Computed values

- tetragonal Ti2FeNiBi2 (I-42d, #122): r²SCAN electrons per atom (filled shells, Ti 3d) 2.9, band centre from the valence band top (filled shells, Ti 3d) -1.90 eV, electrons per atom (filled shells, Fe 3d) 7.0, band centre from the valence band top (filled shells, Fe 3d) -1.85 eV, electrons per atom (filled shells, Ni 3d) 8.9, band centre from the valence band top (filled shells, Ni 3d) -2.56 eV
- Hf4ZnSnN2 (P-6m2): r²SCAN nearest neighbours (Hf–N) 2.23 Å, nearest neighbours (Hf–Zn) 2.88 Å, nearest neighbours (Hf–Sn) 3.03 Å
- triclinic Sr2Ru7O18 (P-1, #2): r²SCAN mean Bader charge (Sr) 1.70 e, mean Bader charge (Ru) 2.01 e, mean Bader charge (O) -0.97 e
- orthorhombic Dy2NiSn6 (Cmmm, #65): r²SCAN (remark: metallic, and in good metals electrons carry most of the heat) bulk over shear modulus 1.59, longitudinal sound speed 3.92 km/s, transverse sound speed 2.29 km/s, mean sound speed 2.54 km/s, Debye temperature 262 K, minimum lattice thermal conductivity 0.57 W/(m K)